formula  symmetry  method  net moment per formula unit [μB]
cubic Mg12Pt9Zn4  F-43m  r²SCAN  0.00